Computed values

| Compound | Space group | Method | Remark | Result |
|---|---|---|---|---|
| tetragonal nickel titanium | P4/nmm | DFT (PBEsol) | - | conventional cell volume (4 atoms) 52.60 Å³ |
| rhombohedral Br9Cs3Zr2 | R3m | r2SCAN+rVV10 | - | conventional cell volume (hexagonal axes) 1433 Å³; number of atoms in the cell 42; volume per atom 34.11 Å³ |
| MgSnGeBr6 | P42nm | r2SCAN+rVV10 | - | cell volume V 551.2 Å³; number of formula units Z 2 |
| cubic Be4GeLi8Sn3 | P-43m | TM | doubtful: the cell isn't fully relaxed | cell volume V 217.0 Å³; number of formula units Z 1 |